ScAlN₂ (100) [wurtzite (11-20)]/4H SiC (101̄0) was studied in r2SCAN+rVV10 with HSE06 band edges, where its valence band offset (ScAlN₂ relative to SiC) equals -0.89 eV and its conduction band offset (ScAlN₂ relative to SiC) equals 0.18 eV.
Within r2SCAN+rVV10 with HSE06 band edges, InN (101̄0)/trigonal La₂O₃ (0001) is found to have a valence band offset (InN relative to La₂O₃) of 1.30 eV and a conduction band offset (InN relative to La₂O₃) of -3.29 eV.
Within r2SCAN+rVV10 with HSE06 band edges, F-43m InSb(111)A on P41212 TeO2(100), fit 2 is found to have a valence band offset (InSb relative to TeO₂) of 2.61 eV and a conduction band offset (InSb relative to TeO₂) of -1.42 eV.
Ba₂ZnBi₂ (010)/BP (100) was studied in r2SCAN+rVV10 with HSE06 band edges, where its valence band offset (Ba₂ZnBi₂ relative to BP) equals 0.63 eV and its conduction band offset (Ba₂ZnBi₂ relative to BP) equals -1.29 eV.
Within r2SCAN+rVV10 with HSE06 band edges, MoSe₂ (0001)/Gd₃BiO₃ (001) (remark: 4f levels left out) is found to have a valence band offset (MoSe₂ relative to Gd₃BiO₃) of -1.24 eV and a conduction band offset (MoSe₂ relative to Gd₃BiO₃) of -0.46 eV.
Within r2SCAN+rVV10 with HSE06 band edges, Xe (111)/KErTe₂ (0001) (remark: 4f levels left out) is found to have a valence band offset (Xe relative to KErTe₂) of -6.02 eV and a conduction band offset (Xe relative to KErTe₂) of -0.699 eV.
SrS₂ (112)/MgO (100) was studied in r2SCAN+rVV10 with HSE06 band edges, where its valence band offset (SrS₂ relative to MgO) equals 2.38 eV and its conduction band offset (SrS₂ relative to MgO) equals -1.94 eV.
F-43m InAs(110) on Fm-3m BaF2(110), fit 3 was studied in r2SCAN+rVV10 with HSE06 band edges, where its valence band offset (InAs relative to BaF₂) equals 5.19 eV and its conduction band offset (InAs relative to BaF₂) equals -3.36 eV.
P21/m ZrSe3(001) on P21/c La2Si2O7(011) was studied in r2SCAN+rVV10 with HSE06 band edges, where its valence band offset (ZrSe₃ relative to La₂Si₂O₇) equals 0.195 eV and its conduction band offset (ZrSe₃ relative to La₂Si₂O₇) equals -5.81 eV.
SrZn₂P₂ (0001)/MoO₃ (100) was studied in r2SCAN+rVV10 with HSE06 band edges, where its valence band offset (SrZn₂P₂ relative to MoO₃) equals 2.84 eV and its conduction band offset (SrZn₂P₂ relative to MoO₃) equals 1.08 eV.
Fm-3m KBr(110) on P63/mmc BaAgSb(10-12), fit 2 was studied in r2SCAN+rVV10 with HSE06 band edges, where its valence band offset (KBr relative to BaAgSb) equals -4.07 eV and its conduction band offset (KBr relative to BaAgSb) equals 1.09 eV.
Within r2SCAN+rVV10 with HSE06 band edges, Pb₂ZrTiO₆ (110) [perovskite (100)]/Sb₂Se₃ (100) is found to have a valence band offset (Pb₂ZrTiO₆ relative to Sb₂Se₃) of -0.48 eV.